Q: What does DFT (r2SCAN) give for Al1 Cu2 Se4 Sn1 (No. 121) (remark: metallic, and in good metals electrons carry most of the heat)?
A: The longitudinal sound speed is 3.84 km/s and the minimum lattice thermal conductivity is 0.46 W/(m K).